Simulation summary

KLiN2H4S2O6 [P21]
functional: r2SCAN+SOC
valence spin splitting: 0.00 meV
conduction spin splitting: 0.00 meV